DFT results

Within HSE06 with r²SCAN's spin-orbit shift, the WSe2/MoSeTe vdW heterojunction is found to have a calculated lower sheet's gap of 1.59 eV and a calculated upper sheet's gap of 1.72 eV.

Zn on the Te site in orthorhombic ZnBeTe2 [Pmn21, #31] (site at 0 0.86 0.23, multiplicity 2, Wyckoff letter a) was studied in DD-RSH-CAM, where its transition level above valence band (-1/-2) equals 2.07 eV and its transition level below conduction band (-1/-2) equals 0.80 eV.